ordered Sr0.5Ba0.5ZrO3 (P4/mmm, No. 123) was studied in r2SCAN+rVV10, where its cell volume equals 144.8 Å³ and its number of atoms in the cell equals 10.